* an amorphous solid of 80.0% TeO2, 20.0% WO3 by moles: r2SCAN+rVV10 (remark: a learned potential made the glass; this method failed its lab check; its conductivities tend to be low) Allen-Feldman thermal conductivity at 300 K 0.502 W/(m K), thermal diffusivity at 300 K 0.241 mm²/s